DFT results

delafossite AgInO2 (R-3m), In vacancy by r2SCAN with HSE06 band edges => (2-/3-) thermodynamic transition level above the valence band edge 1.14 eV, (2-/3-) thermodynamic transition level below the conduction band edge 0.48 eV
MnCoS2 (P-4m2) by DFT-r2SCAN => electronic density of states near the Fermi level (within about 0.2 eV) 0.582 states/eV per atom, mean Fermi velocity ⟨vF⟩ 2.397 10⁵ m/s
tetragonal aluminum nitride (P42/mnm, no. 136), Cr_Al, at the defect's most favorable μ limit by r2SCAN with HSE06 band edges => formation energy E_f of the defect with charge +3 for a Fermi level at the top of the valence band -1.46 eV, formation energy E_f of the defect with charge +2 for a Fermi level at the top of the valence band -1.56 eV, formation energy E_f of the defect with charge +1 for a Fermi level at the top of the valence band -1.02 eV, formation energy E_f of the defect with charge 0 for a Fermi level at the top of the valence band 1.86 eV, formation energy E_f of the defect with charge -1 for a Fermi level at the top of the valence band 5.84 eV, formation energy E_f of the defect with charge -2 for a Fermi level at the top of the valence band 11.08 eV
orthorhombic strontium hafnate (Pnma, no. 62) by DFT-r2SCAN => ρ_calc 7.64 g/cm³, formation energy ΔEcp relative to the most competing phases -49 meV per atom, cohesive energy 6.99 eV/atom; vs observed: density = 7.6 g/cm³ (orthorhombic perovskite)
Nb2Ir2GaBi (I-42d), on the lattice of Nb2Co2GaBi by DFT-HSE06 => calculated direct gap Eg,dir 1.053 eV, Hill shear modulus 94.43 GPa, modulus of elasticity (Hill average) 259.6 GPa, elastic stiffness constant C11 456.3 GPa, elastic stiffness constant C12 290.4 GPa, elastic stiffness constant C13 290.3 GPa
tetragonal TiNb2Rh intermetallic (P4mm, no. 99) by DFT-r2SCAN => orbital-resolved DOS at EF for Ti 3d (eV⁻¹ per Ti atom) 0.59, orbital-resolved DOS at EF for Nb 4d (eV⁻¹ per Nb atom) 0.59, orbital-resolved DOS at EF for Rh 4d (eV⁻¹ per Rh atom) 0.52
LaRhAuAl2 (P4/nmm) by DFT-r2SCAN (remark: metallic, and in good metals electrons carry most of the heat) => bulk modulus divided by modulus of rigidity 2.36, speed of longitudinal sound waves 4.56 km s⁻¹, transverse sound velocity 2.37 km s⁻¹, mean sound velocity vm 2.65 km s⁻¹, TD 292 K, minimum phonon thermal conductivity 0.71 W m-1 K-1
triclinic ordered GeSe0.75S0.25 (P-1, no. 2) by r2SCAN+rVV10 => heat of formation -0.23 eV/atom
hexagonal Y10Ga3Bi3 intermetallic (P-62m, no. 189) by DFT-r2SCAN => magnetisation μ0M 0.023 T, spin polarization of the density of states at the Fermi level -8 %
triclinic Mg1 Mn4 O22 Si8 (P1, no. 1) by r2SCAN+U => G 45.3 GPa, E-modulus 115 GPa, Poisson's ratio 0.26, ρ_calc 3.32 g/cm³, hydrostatic bulk modulus 75.6 GPa, universal anisotropy index (5G_V/GR + KV/KR − 6) 1.3
SrSnO3 (Imma), Sr on Sn's site by r2SCAN with HSE06 band edges (remark: further charges may be stable; The perfect crystal gains by a distortion that a defect or a carrier set off in another calculation, so it is probably unstable at 0 K, and these numbers are for the undistorted form) => (1-/2-) thermodynamic transition level above the valence band edge 1.44 eV, (1-/2-) thermodynamic transition level below the conduction band edge 2.03 eV
tetragonal Ta2Be intermetallic (I4/mcm, no. 140), (111)-oriented surface by DFT-r2SCAN => E_vac − EF 4.16 eV
hexagonal magnesium scandium boride (MgSc2B6) (P6/mmm, no. 191), (10-10)-oriented surface, film thickness 14.0 Å by DFT-HSE06 => calculated band-gap energy 0.00 eV
HfTi3Sb2As2 (P3m1) by DFT-r2SCAN => abs. cross section per particle volume (small sphere in water, 400–700 nm) 13 μm²/μm³, abs. cross section per particle volume (small sphere in water, 700–1350 nm) 5.7 μm²/μm³
hexagonal praseodymium platinum boride (PrPt4B) (P6/mmm, no. 191) by DFT-r2SCAN (remark: metallic, and in good metals electrons carry most of the heat) => bulk modulus divided by modulus of rigidity 2.76, speed of longitudinal sound waves 4.32 km s⁻¹, transverse sound velocity 2.13 km s⁻¹, mean sound velocity vm 2.40 km s⁻¹, TD 280 K, minimum phonon thermal conductivity 0.73 W m-1 K-1
Ba2CaMnO6 (C2/c) by r2SCAN+U => G 56.0 GPa, E-modulus 144 GPa, Poisson's ratio 0.29, ρ_calc 5.39 g/cm³, hydrostatic bulk modulus 113 GPa, universal anisotropy index (5G_V/GR + KV/KR − 6) 0.37